BaNb2O6 in C2/m, #12
functional: PBEsol
volume of the conventional unit cell (Z = 2): 278.2 Å³

In2Ga3P5 in Imm2, #44
functional: PBE
volume of the conventional unit cell: 459.2 Å³
number of formula units Z: 2
volume per atom: 22.96 Å³

α-Pt2Si
functional: r²SCAN
volume of the conventional unit cell (Z = 2): 92.64 Å³
volume per atom: 15.44 Å³

Ta3NbV2C6 in P4mm
functional: r²SCAN
volume of the conventional unit cell: 126.3 Å³
number of formula units Z: 1
volume per atom: 10.53 Å³

Sr3NiRhO6 in R-3c
functional: r²SCAN+U
volume of the conventional unit cell (hexagonal axes, Z = 6): 879.1 Å³

NbRuIrCu in Pmmm
functional: r²SCAN
volume of the conventional unit cell (Z = 1): 56.80 Å³

NbTaV2Se8 in P-1, #2
functional: r²SCAN
volume of the conventional unit cell: 257.7 Å³
number of formula units Z: 1

Ni3Au3Sn2 in Pm, #6
functional: PBEsol
volume of the conventional unit cell: 123.2 Å³
number of atoms in the cell: 8

Mn3Co4Pb in P4/mmm, #123
functional: PBEsol
volume of the conventional unit cell: 99.06 Å³
number of atoms in the cell: 8

Ba2CrN3 in P-1
functional: r²SCAN+rVV10
volume of the conventional unit cell: 212.4 Å³
number of formula units Z: 2
volume per atom: 17.70 Å³

KMnF4·H2O in C2/c, #15
functional: r²SCAN+U
volume of the conventional unit cell: 851.0 Å³
number of formula units Z: 8

ordered WGe0.25Si1.75 in P4mm, #99
functional: r²SCAN
volume of the conventional unit cell (12 atoms): 163.4 Å³

Hf6Sn2As in P-62m, #189
functional: HISS+SOC
volume of the conventional unit cell (Z = 1): 187.3 Å³

CsCl-type TlI in Pm-3m, #221
functional: PBEsol
volume of the conventional unit cell: 70.72 Å³
number of formula units Z: 1
volume per atom: 35.36 Å³

CuAgBi in P63mc, #186
functional: vdW-DF3-opt2
volume of the conventional unit cell: 126.0 Å³
number of formula units Z: 2

Cs2SnPo3 in C2/m
functional: r²SCAN+rVV10
volume of the conventional unit cell: 1151 Å³
number of formula units Z: 4

CuGeSiBAs4 in I-4
functional: r²SCAN
volume of the conventional unit cell: 305.3 Å³
number of atoms in the cell: 16

Ce2GaAl4Si in Amm2, #38
functional: r²SCAN
volume of the conventional unit cell (Z = 2): 317.4 Å³

Al2Ga4Te3S3 in Cm, #8
functional: LDA
volume of the conventional unit cell (24 atoms): 583.9 Å³

ordered Si0.5Ge0.5O2 in P-421m, #113
functional: PBE
volume of the conventional unit cell: 107.2 Å³
number of atoms in the cell: 12

Rh2CuAl3 in P-3m1, #164
functional: PBEsol
volume of the conventional unit cell: 78.76 Å³
number of formula units Z: 1
volume per atom: 13.13 Å³

Ba3Sc4O9 in R-3, #148
functional: PBEsol
volume of the conventional unit cell (hexagonal axes, 48 atoms): 680.0 Å³

Li2ZnAl2O5 in C2/m, #12
functional: r²SCAN
volume of the conventional unit cell: 335.6 Å³
number of atoms in the cell: 40

Zr6SiGe5 in C2, #5
functional: GAM
volume of the conventional unit cell (24 atoms): 433.6 Å³

LaAuSe2 in Pnnm
functional: WC
volume of the conventional unit cell (8 atoms): 217.1 Å³

Sr2PtH4 in I4/mmm, #139
functional: SCAN+rVV10
volume of the conventional unit cell (14 atoms): 201.4 Å³

Ta2GaB in R3m, #160
functional: HSE06
volume of the conventional unit cell (hexagonal axes): 178.6 Å³
number of formula units Z: 3

1T-TiTe2 in P-3m1
functional: PBE+D3(BJ)
volume of the conventional unit cell: 75.45 Å³
number of atoms in the cell: 3

RuMoN2 in R-3m, #166
functional: SevenNet-0 (machine-learned potential)
volume of the conventional unit cell (hexagonal axes, 12 atoms): 122.2 Å³

GaPO4 in F-43m
functional: optB86b-vdW
volume of the conventional unit cell (24 atoms): 454.4 Å³

Li5Ni2H13 in Cm
functional: r²SCAN
volume of the conventional unit cell (40 atoms): 311.2 Å³

LaMnTiGe2 in I-4m2, #119
functional: r²SCAN
remark: doubtful
volume of the conventional unit cell (Z = 2): 201.5 Å³